In<sub>2</sub>SnSe [#122] | r2SCAN+rVV10 | energy above the convex hull: 54 meV atom⁻¹ | E<sub>coh</sub>: 3.15 eV/atom | total density of states (TDOS) at E<sub>F</sub>: 0.002 per eV per atom | γ<sub>band</sub>: 0.024 mJ/(mol K²) | theoretical density: 5.45 g/cm3 | ΔE<sub>f</sub> with SOC: -0.283 eV/atom
BaPdAuSn<sub>2</sub> [#129] | r²SCAN | energy above the convex hull: 0.0 meV atom⁻¹ | E<sub>coh</sub>: 3.91 eV/atom | total density of states (TDOS) at E<sub>F</sub>: 0.48 per eV per atom | γ<sub>band</sub>: 5.70 mJ/(mol K²) | theoretical density: 8.90 g/cm3 | ΔE<sub>f</sub> with SOC: -0.696 eV/atom
CaRh<sub>4</sub>Sb<sub>12</sub> [#204] | r²SCAN | energy above the convex hull: 53 meV atom⁻¹ | E<sub>coh</sub>: 3.68 eV/atom | total density of states (TDOS) at E<sub>F</sub>: 0.34 per eV per atom | γ<sub>band</sub>: 13.8 mJ/(mol K²) | theoretical density: 7.69 g/cm3 | ΔE<sub>f</sub> with SOC: -0.473 eV/atom
ScNb<sub>2</sub>B<sub>6</sub> [#191] | r²SCAN | energy above the convex hull: 1 meV atom⁻¹ | E<sub>coh</sub>: 6.90 eV/atom | total density of states (TDOS) at E<sub>F</sub>: 0.22 per eV per atom | γ<sub>band</sub>: 4.59 mJ/(mol K²) | theoretical density: 5.83 g/cm3